Task: estimate the HSE06+SOC result for monoclinic ordered Cd0.5Zn0.5Se (space group Cm, monoclinic).
Answer: undoped Seebeck coefficient (900 K) -706 μV/K

Task: estimate the HSE06 result for monoclinic Cl2K (space group C2/m, monoclinic).
Answer: calculated smallest direct gap 4.242 eV